Computed values

Within MACE-MPA-0+D3(BJ) (machine-learned potential), O6 Ru1 Sr1 Te1 (P-31m, No. 162) is found to have a unit cell volume of 268.6 Å³ and a number of formula units Z of 2. manganese(II) selenate (Cmcm, No. 63) was studied in SevenNet-l3i5 (machine-learned potential), where its unit cell volume equals 334.4 Å³, its number of formula units Z equals 4 and its volume per atom equals 13.93 Å³. Within PET-OMat-S (machine-learned potential), cadmium tin diarsenide (P-4m2, No. 115) is found to have a unit cell volume (4 atoms) of 118.3 Å³. Within GGA-PBE, SrBi2Nb2O9 (Cmc21) is found to have a unit cell volume of 808.1 Å³ and a number of atoms in the cell of 56. Within rMS-RPBEl, Mo1 Ta2 Ti1 (Immm, No. 71) is found to have a unit cell volume (Z = 2) of 136.1 Å³. Ga1 Ge4 In3 O14 (R-3m, No. 166) was studied in MACE-MPA-0 (machine-learned potential), where its unit cell volume (hexagonal axes) equals 705.6 Å³ and its number of formula units Z equals 3. Within GGA-PBEsol, Ge4 Pd1 Pt3 (Pm, No. 6) is found to have a unit cell volume (8 atoms) of 128.8 Å³. Within MACE-MPA-0 (machine-learned potential), cristobalite-type aluminum orthophosphate (I-4, No. 82) is found to have a unit cell volume (12 atoms) of 196.6 Å³.